HSE06 hybrid DFT gives interstitially incorporated Cl at the TiSi₂(311)/Si(111) interface, TiSi₂ in the C54 phase (1.3×10¹⁴ per cm²) (remark: another sort of site lies lower; the contact is strongly strained; an idealized interface; the same calculation in r2SCAN failed its lab check) an energy of the interstitial configuration in the interior of silicon, measured from the primary interface site of 1.82 eV, an energy change on moving the impurity from the main interface site to a substitutional site in the second atomic layer of Si of -1.02 eV, an energy at an interstitial site in the interface with respect to the main interfacial site of 0.00 eV and a relative energy of the interstitial in the interior of C54-TiSi₂ (main interface site = 0) of 3.55 eV.